Simulation summary

We ran r²SCAN on Pb3Zn3WO6(PO4)2 (space group #150) and found that its isochoric specific heat at 298 K is 0.331 J/(g K).
When RbSeH (space group #11) is calculated with r2SCAN+rVV10, the rms displacement at 298 K (Se, a) is 0.199 Å, the rms displacement at 298 K (Se, b) is 0.191 Å and the rms displacement at 298 K (Se, c) is 0.189 Å.
We ran r2SCAN+rVV10 with HSE06 band edges on C2/c CaAl4O7 (100) grown on P42/mnm TiO2 (101) and found that its valence offset (film less substrate) is -0.51 eV and its conduction offset (film less substrate) is 1.99 eV.
When BeSO4·4H2O (space group #120) is calculated with r2SCAN+rVV10, the electrons per atom (filled shells, H 1s) is 0.4, the band centre from the valence band top (filled shells, H 1s) is -7.15 eV, the electrons per atom (filled shells, S 3p) is 1.2, the band centre from the valence band top (filled shells, S 3p) is -5.65 eV, the electrons per atom (filled shells, O 2p) is 5.0 and the band centre from the valence band top (filled shells, O 2p) is -3.36 eV.
When Cd substituting for Y in YB6 (space group Pm-3m) (1 in 8) is calculated with r2SCAN+SOC, the density of states within about 0.4 eV of the Fermi level is 0.130 states/eV per atom.
We ran GW (G₀W₀@r2SCAN) on PbZnSe2 (space group #122) and found that its calculated smallest direct gap is 1.597 eV.
We ran r2SCAN+rVV10 on I4mm Pb2ZrTiO6 (110) [perovskite (100)]/P3121 Te (10-10) and found that its work of separation is 0.45 J/m², its shortest distance across is 2.45 Å and its interface dipole is -0.03 eV.
When Cd2P3I (space group #15) is calculated with r²SCAN, the mean longitudinal polar phonon is 14 meV.
When the baddeleyite-structured ZrO2 (−111)–K (110) interface is calculated with r2SCAN+rVV10 with HSE06 band edges, the electron barrier is 0.42 eV.
We ran LDA on NaLi3B2F10 (space group #12) ((001) in-plane biaxial strain of -0.5%) and found that its calculated band gap is 7.13 eV.
We ran r²SCAN on Pr3Si2S8I (space group C2/c) (at 300 K) and found that its lattice thermal conductivity is 1.1 W/(m K), its isotopically pure lattice thermal conductivity is 1.1 W/(m K), its lattice thermal conductivity in 100 nm grains is 0.85 W/(m K), its lattice thermal diffusivity is 0.71 mm²/s, its isochoric heat capacity is 1.49 MJ/(m³ K) and its heat capacity weighted anharmonic linewidth percent of frequency is 2.4.
When a Li–Li defect pair (LiGa–LiGa) in beta-gallia (space group #12) is calculated with PBE0 (remark: Li_Ga–Li_Ga(-4) may not be converged), the transition level above valence band (-3/-4) is 3.36 eV.
When AgAl2Te3I (space group #8) is calculated with PBEsol, the energy of formation is -0.41 eV per atom.
We ran r2SCAN shifted to the HSE06 gap on Cs2PaUO6 (space group #225) and found that its onset of direct absorption at 10 per μm is 5.65 eV, its direct absorption at 589 nm is 0.00 per μm and its efficiency of an ideal solar cell 0.5 μm thick by direct absorption is 0.0 %.
When Ta3MoW2Al2 (space group #107) is calculated with r²SCAN, the calculated band gap is 0.00 eV.
When Nb4Co2N (space group Fd-3m) is calculated with r²SCAN, the nearest neighbours (Nb–N) is 2.17 Å and the nearest neighbours (Nb–Co) is 2.51 Å.